Q: What does HSE06 give for H3KSSe (Cm)?
A: The mean atomic volume is 22.2 A^3/atom.